Simulation summary

| Compound | Symmetry | Method | Result |
|---|---|---|---|
| Al3 As2 In3 Sb4 | Cm, #8 | MACE-MPA-0+D3(BJ) (machine-learned potential) | unit cell volume (24 atoms) 705.3 Å³; volume per atom 29.39 Å³ |
| ZrPd3 | R-3m | DFT-r2SCAN | volume of the conventional unit cell (hexagonal axes) 576.4 Å³; number of formula units Z 9 |
| Bi2 O4 Sr1 | Pnma, #62 | r2SCAN+rVV10 | cell volume 456.1 Å³; number of formula units Z 4; volume per atom 16.29 Å³ |
| Al1 B1 N2 | P-6m2, #187 | DFT (LDA) | unit cell volume 47.56 Å³; number of formula units Z 1 |
| Ag4 Bi1 Sn1 | P4/mmm, #123 | DFT-PBEsol | volume of the unit cell (Z = 1) 120.5 Å³ |
| O5 Tl3 V1 | P4/nmm, #129 | r2SCAN+U | cell volume (Z = 2) 316.3 Å³ |
| Fr1 Rb1 S3 Se1 | Cm, #8 | SG4 | cell volume (Z = 2) 367.9 Å³; volume per atom 30.65 Å³ |
| BaSrZr2O6 | Amm2 | DFT-PBEsol | unit cell volume 287.8 Å³; number of formula units Z 2 |
| SbCl5 (antimony pentachloride) | P6_3/mmc, #194 | r2SCAN+D4 | cell volume (Z = 2) 373.2 Å³ |
| C16H11BrO | P1, #1 | PET-OMAD-S+D3(BJ) (machine-learned potential) | unit cell volume 286.4 Å³; number of atoms in the cell 29 |
| O8 Ti1 W2 | C2/m, #12 | r2SCAN+rVV10 | unit cell volume (Z = 2) 293.0 Å³; volume per atom 13.32 Å³ |
| Ga1 Ir1 | P2_1/c, #14 | DFT-PBEsol | cell volume V 112.5 Å³; number of atoms in the cell 8 |
| RbKNaSb | P63mc | DFT (LDA) | unit cell volume (8 atoms) 289.8 Å³ |
| Cd2Zn2S3Te | P3m1 | DFT-r2SCAN | cell volume V 196.3 Å³; number of formula units Z 1 |
| cubic ScPb2TaO6 | Fm-3m, #225 | TPSS | conventional cell volume 544.7 Å³; number of formula units Z 4; volume per atom 13.62 Å³ |
| In2GaP3 | P-4m2 | DFT-HSE06 | unit cell volume (12 atoms) 286.1 Å³; volume per atom 23.85 Å³ |
| LaIrZn | P-62m | DFT-PBEsol | unit cell volume (Z = 3) 181.4 Å³ |
| Sn4S7Te | R3m | DFT-r2SCAN | unit-cell volume (hexagonal axes) 900.5 Å³; number of atoms in the cell 36 |
| As4 Fe2 Hf2 Pd2 Zr1 | Pm, #6 | DFT-r2SCAN | cell volume (Z = 1) 191.0 Å³ |
| Ga1 Ir4 Mn1 | P-6m2, #187 | DFT-r2SCAN | unit cell volume 84.36 Å³; number of formula units Z 1; volume per atom 14.06 Å³ |
| Br4 Cl2 K2 Nb1 | C2/m, #12 | SevenNet-0 (machine-learned potential) | volume of the unit cell 594.0 Å³; number of atoms in the cell 18 |
| Hf1 O4 Pb1 | P-42_1m, #113 | PET-OMAD-S (machine-learned potential) | cell volume 159.4 Å³; number of formula units Z 2 |
| RTP (RbTiPO5) | - | DFT-PBEsol | unit cell volume 890.7 Å³; number of atoms in the cell 64; volume per atom 13.92 Å³ |
| Ba2OI2 | Cmmm | WC | unit-cell volume (10 atoms) 336.8 Å³ |